Within r2SCAN+rVV10, rhombohedral AlCdSbSe [R3m, no. 160] is found to have a hole effective mass m_h* in the (001) plane of 0.31 m₀ and a hole eff. mass (c direction) of 1.9 m₀.

trigonal RhLiNa2H6 [P-3m1, no. 164] was studied in r²SCAN, where its hole effective mass m_h* in the (001) plane equals 6.5 m₀ and its hole eff. mass (c direction) equals 5.7 m₀.

Ge2SiAs3 [C2/m] was studied in r2SCAN+rVV10, where its hole mass 4° off the a-axis equals 0.19 m₀, its hole effective mass along the b axis equals 0.59 m₀ and its hole effective mass at 4° from the normal to the ab plane equals 3.9 m₀.

triclinic TiCsPS5 [P-1, no. 2] was studied in r2SCAN+rVV10, where its hole mass 18° off the a-axis equals 2.3 m₀, its effective hole mass at 17 degrees from the direction perpendicular to the a–c plane equals 2.8 m₀ and its hole eff. mass (22° from [1−11]) equals 4.6 m₀.

tetragonal Mn2K3Br5Cl2 [I4/mmm, no. 139] was studied in r2SCAN+U+rVV10, where its hole effective mass m_h* in the (001) plane equals 5.1 m₀ and its hole eff. mass (c direction) equals 6.7 m₀.

orthorhombic K2BiWO8P [Ibca, no. 73] was studied in r²SCAN, where its a-axis hole effective mass equals 0.82 m₀ and its hole effective mass along the b axis equals 19 m₀.

Within r²SCAN, monoclinic Cu3Sc2Se6O18 [P2_1/c, no. 14] is found to have a hole effective mass m_h* at 14° from the (100) normal of 14 m₀ and a valence-band hole effective mass at an angle of 14° to c of 20 m₀.

FeAs4 [C2/c] was studied in r²SCAN, where its hole effective mass at 3° from the normal to the ab plane equals 0.44 m₀, its hole mass 3° off the a-axis equals 2.0 m₀ and its hole effective mass along the b axis equals 4.8 m₀.

Within r2SCAN+U, tetragonal TaMnCuO6 [P4_2nm, no. 102] is found to have a hole effective mass m_h* in the (001) plane of 1.8 m₀ and a hole eff. mass (c direction) of 2.0 m₀.

Within r²SCAN, trigonal Nb2ZnRa3O9 [P-3m1, no. 164] is found to have a hole effective mass m_h* in the (001) plane of 1.9 m₀ and a hole eff. mass (c direction) of 2.2 m₀.

hexagonal ScMnO3 [P6_3cm, no. 185] was studied in r2SCAN+U, where its hole effective mass m_h* in the (001) plane equals 3.8 m₀ and its hole eff. mass (c direction) equals 24 m₀.

monoclinic TaAgBaS4 [P2_1/m, no. 11] was studied in r2SCAN+rVV10, where its hole effective mass m_h* at 7° from the (100) normal equals 1.0 m₀, its hole effective mass along the b axis equals 2.2 m₀ and its valence-band hole effective mass at an angle of 7° to c equals 3.0 m₀.

Within r2SCAN+rVV10, monoclinic Rb3AsBr6 [P2_1/c, no. 14] is found to have a hole effective mass at 7° from the normal to the ab plane of 3.7 m₀, a hole mass 7° off the a-axis of 4.4 m₀ and a hole effective mass along the b axis of 4.4 m₀.

orthorhombic ZnCaBaO3 [Cmcm, no. 63] was studied in r²SCAN, where its hole eff. mass (c direction) equals 1.7 m₀, its a-axis hole effective mass equals 2.7 m₀ and its hole effective mass along the b axis equals 4.5 m₀.

hexagonal Cr3RbS3 [P6_3/m, no. 176] was studied in r²SCAN, where its hole eff. mass (c direction) equals 3.0 m₀.

triclinic Ga27As25N2 [P1, no. 1] was studied in r²SCAN, where its hole effective mass along [110] equals 0.18 m₀, its hole eff. mass (15° from [101]) equals 0.51 m₀ and its hole eff. mass (17° from [1−1−1]) equals 0.88 m₀.

tetragonal VCoMg30O32 [P4/mmm, no. 123] was studied in r2SCAN+U, where its hole eff. mass (c direction) equals 9.7 m₀.

monoclinic UCu2Cs2Se4 [C2/m, no. 12] was studied in r2SCAN+rVV10, where its hole effective mass along the b axis equals 0.61 m₀.

Within r2SCAN+rVV10, BaMgBiH [P3m1] is found to have a hole effective mass m_h* in the (001) plane of 0.53 m₀ and a hole eff. mass (c direction) of 2.3 m₀.

Tl3Pr2TmTe6 [C2/m] was studied in r2SCAN+rVV10, where its hole effective mass at 3° from the normal to the ab plane equals 0.18 m₀ and its hole mass m_h (⊥ to that direction) equals 0.26 m₀.

AgSeS2O8 [C2/m] was studied in r2SCAN+rVV10, where its hole eff. mass (2° from [101]) equals 1.1 m₀, its hole effective mass along the b axis equals 7.2 m₀ and its hole eff. mass (9° from [10−1]) equals 8.6 m₀.

Within r2SCAN+U+rVV10, CoMoO4Cl [P4/nmm] is found to have a hole effective mass m_h* in the (001) plane of 4.4 m₀.

Within r2SCAN+U, monoclinic Na2MnSiO7C [P2_1/m, no. 11] is found to have a hole effective mass along the b axis of 1.5 m₀ and an a-axis hole effective mass of 20 m₀.

Within r2SCAN+rVV10, triclinic C30H28Cu2N6O12 [P-1, no. 2] is found to have a hole mass 5° off the a-axis of 6.0 m₀ and a hole effective mass m_h* at 17° from [010] of 20 m₀.